Computed values

Crystal  Symmetry  Theory  Result
Sr<sub>8</sub>Pd<sub>2</sub>Au  C2/m  DFT-r2SCAN  unit cell volume (Z = 2) 918.7 Å³
SrSi<sub>2</sub>  P6/mmm  DFT-PBE  unit cell volume 69.00 Å³; number of atoms in the cell 3; volume per atom 23.00 Å³
Ca<sub>3</sub>AuAl<sub>3</sub>Ge<sub>2</sub>  P-62m  r2SCAN+rVV10  unit cell volume 184.0 Å³; number of atoms in the cell 9
Hf<sub>2</sub>PdTe<sub>6</sub>  R-3  BEEF-vdW  unit cell volume (hexagonal axes) 854.1 Å³; number of formula units Z 3; volume per atom 31.63 Å³
HfSeH2  R3m  BLYP  unit cell volume (hexagonal axes, 12 atoms) 152.2 Å³; volume per atom 12.68 Å³
Co<sub>3</sub>Bi<sub>2</sub>S<sub>2</sub>  I2<sub>1</sub>3  r2SCAN+rVV10  unit cell volume (Z = 4) 488.9 Å³
Sr<sub>5</sub>Ag  P4/mmm  DFT-HSE06  unit cell volume (Z = 1) 286.3 Å³
triclinic AgMnF6  P-1  r2SCAN+U  unit cell volume (Z = 1) 101.5 Å³
Fe<sub>5</sub>Ir<sub>3</sub>  Cmmm  r2SCAN+rVV10  unit cell volume 209.1 Å³; number of atoms in the cell 16; volume per atom 13.07 Å³
Ti<sub>2</sub>MnPd<sub>2</sub>CoAl<sub>2</sub>  P-4m2  N12  unit cell volume (Z = 1) 107.1 Å³
RhRu<sub>7</sub>  Fm-3m  BEEF-vdW  unit cell volume (32 atoms) 447.5 Å³
Ga<sub>5</sub>Sb<sub>3</sub>Se<sub>3</sub>  Pmm2  DFT-HSE06  unit cell volume (11 atoms) 311.7 Å³; volume per atom 28.34 Å³
Ca2PF  P-3m1  DFT-PBE  unit cell volume (Z = 1) 91.29 Å³
rock-salt SnTe  Fm-3m  DFT-PBEsol  unit cell volume (8 atoms) 247.4 Å³
Sn<sub>2</sub>Sb<sub>2</sub>Se<sub>5</sub>  P-3m1  r2SCAN+rVV10  unit cell volume 243.2 Å³; number of atoms in the cell 9
ScCdPd4  F-43m  MACE-MPA-0 (machine-learned potential)  unit cell volume (Z = 4) 421.8 Å³